Calculated properties

crystal & space group & functional & shortest Pu–O bond length [angstrom] & shortest La–O bond length [angstrom] & shortest Rb–O bond length [angstrom] \\
\hline
Rb3La3PuO8 & R-3m & r²SCAN+U & 2.27 & 2.43 & 3.00 \\